| Formula | Symmetry | Case | Theory | Remark | Result | measured |
|---|---|---|---|---|---|---|
| cubic HfScBa2O6 | Fm-3m | - | PBEsol | - | lowest optical phonon frequency at Γ (imaginary shown as negative) 65.59 cm⁻¹; isotropically averaged linear thermal expansion coefficient (TEC) at room temperature 7.362 ppm/K; overall Grueneisen parameter (T = 300 K) 1.283; heat capacity at room temperature under constant pressure 218.3 J/(mol K); entropy (298.15 K) 271.5 J/(mol K) | - |
| A15 AuNb3 | - | - | PBEsol+DMFT | - | electronic specific-heat coefficient γ 20.592 mJ/(mol K²) | Sommerfeld coefficient = 22.84 mJ/(mol K²) (A15) |
| YNiS3 | Pnma | -2% biaxial strain in the (001) plane | PBEsol+DMFT | - | electronic specific-heat coefficient γ 6.210 mJ/(mol K²) | - |
| tetragonal Co5NbTi4 | P4/mmm | at 1.5 GPa | PBEsol+DMFT | - | electronic specific-heat coefficient γ 51.59 mJ/(mol K²) | - |
| orthorhombic GaZn2CaGe | Imm2 | - | r2SCAN | - | convex hull distance ΔE_hull 13 meV/atom; atomisation energy per atom 2.75 eV per atom; total DOS at the Fermi energy 0.18 per eV per atom; bare electronic specific heat coefficient γ 2.15 mJ/(mol K²); density ρ 5.54 g/cm^3 | - |
| trigonal GaRh3Mg2 | P-3m1 | - | r2SCAN | - | convex hull distance ΔE_hull 0.0 meV/atom; atomisation energy per atom 4.41 eV per atom; total DOS at the Fermi energy 0.35 per eV per atom; bare electronic specific heat coefficient γ 5.04 mJ/(mol K²); density ρ 8.36 g/cm^3 | - |
| Mg3Au4Zn | P4/mmm | - | r2SCAN | - | convex hull distance ΔE_hull 4 meV/atom; atomisation energy per atom 3.05 eV per atom; total DOS at the Fermi energy 0.25 per eV per atom; bare electronic specific heat coefficient γ 4.72 mJ/(mol K²); density ρ 11.31 g/cm^3; formation enthalpy with spin-orbit coupling -0.522 eV per atom | - |
| tetragonal ZnYbN | P4/nmm | - | r2SCAN | - | convex hull distance ΔE_hull 0.0 meV/atom; atomisation energy per atom 3.83 eV per atom; total DOS at the Fermi energy 1.14 per eV per atom; bare electronic specific heat coefficient γ 8.04 mJ/(mol K²); density ρ 9.77 g/cm^3; formation enthalpy with spin-orbit coupling -1.098 eV per atom | - |
| BaY2S4 | Pnma | - | r2SCAN+rVV10 | - | heat capacity Cv at 50 K 44.1 J/(mol K); heat capacity Cv at 100 K 102.2 J/(mol K); heat capacity Cv at 200 K 149.1 J/(mol K); heat capacity Cv at 298 K 162.4 J/(mol K); heat capacity Cv at 600 K 171.5 J/(mol K); heat capacity Cv at 1000 K 173.6 J/(mol K) | - |
| MnPtSe4 | C2/m | - | r2SCAN+rVV10 | - | S_vib(50 K) 23.4 J/(mol K); S_vib(100 K) 71.4 J/(mol K); S_vib(200 K) 152.4 J/(mol K); S_vib(298 K) 207.0 J/(mol K); S_vib(600 K) 308.4 J/(mol K); S_vib(1000 K) 384.0 J/(mol K) | - |
| hexagonal Ru3Ta | P-6m2 | - | r2SCAN | - | heat capacity Cv at 50 K 26.0 J/(mol K); heat capacity Cv at 100 K 63.6 J/(mol K); heat capacity Cv at 200 K 88.0 J/(mol K); heat capacity Cv at 298 K 94.4 J/(mol K); heat capacity Cv at 600 K 98.4 J/(mol K); heat capacity Cv at 1000 K 99.2 J/(mol K) | - |
| amorphous yttrium scandium zirconium hafnium oxide (Sc/(Y+Sc+Zr+Hf) = 0.21, Zr/(Y+Sc+Zr+Hf) = 0.09, Hf/(Y+Sc+Zr+Hf) = 0.07) | - | - | r2SCAN+rVV10 | a learned potential made the glass | vibrational contribution to the entropy at room temperature 2.44 k_B per atom; zero-point vibrational energy 62.2 meV/atom | - |